With r2SCAN + spin-orbit coupling, we obtain for trigonal cesium hexachlorocerate(IV) [P-3m1, No. 164] an intrinsic electrical conductivity divided by the relaxation time at 900 K of 0.00014 ×10¹⁸ per Ω m s.

Calculations on La<sub>2</sub>Mg<sub>2</sub>Al<sub>15</sub> [R-3m, No. 166] with r2SCAN yield a g(E<sub>F</sub>) of 0.47 per eV per atom.

With HSE06, we obtain for a (110)-oriented surface of Bi<sub>2</sub>O<sub>2</sub>(SeO<sub>4</sub>) [Ccce, No. 68] (terminated by O over Bi, from the bulk band edges) a surface ionisation energy of 7.36 eV.

Calculations on Nb<sub>3</sub>Pt(111)/V<sub>2</sub>O<sub>5</sub>(001) with r2SCAN+rVV10 with HSE06 band edges (remark: this method failed a lab check: a barrier's change between two metals on one substrate) yield an n-type Schottky barrier height of 0.243 eV and a p-type Schottky barrier height of 2.59 eV.

Calculations on a (100)-oriented L12 Zr<sub>3</sub>In surface with r2SCAN+rVV10 yield an E<sub>surf</sub> of 1.92 J/m^2.

Calculations on ScHf<sub>2</sub>Sn [Cmcm, No. 63] with r2SCAN yield a g(E<sub>F</sub>) of 0.52 per eV per atom.

With PBEsol+SOC, we obtain for beta′-Ni<sub>2</sub>TiAl a DOS within ~0.2 eV of E<sub>F</sub> of 0.853 states/eV per atom.

Calculations on Ba<sub>7</sub>Sb<sub>3</sub>O<sub>2</sub> [I4/mmm, No. 139] with r2SCAN yield a mass density of 5.42 g/cm^3, a formation energy ΔE<sub>cp</sub> relative to the most competing phases of 27 meV per atom, a cohesion energy of 4.06 eV per atom and a density of states at the Fermi energy of 0.40 per eV per atom.

Calculations on Rh<sub>3</sub>Pd<sub>3</sub>Zn<sub>3</sub>InGa<sub>2</sub> [Cmm2, No. 35] (at 2 gigapascals) with r2SCAN (remark: without LO-TO splitting) yield a highest phonon wavenumber at q = 0 (without LO–TO splitting) of 240 cm^-1.

With HSE06, we obtain for MnMoO4 [I-4] a largest magnitude of the magnetisation integrated over one Mn-centred atomic sphere of 4.02 Bohr magnetons.

With r2SCAN, we obtain for Pr3Ag4Sn4 [Immm] a CIE 1976 lightness of 75, a color coordinate a* of 0.00, a b* value of -3 and a chroma C* of 3.

With r2SCAN, we obtain for MgTaZn<sub>2</sub> [P4/mmm, No. 123] a density of states at the Fermi energy including spin-orbit interaction of 0.29 per eV per atom and a cohesive energy including spin-orbit coupling of 3.08 eV per atom.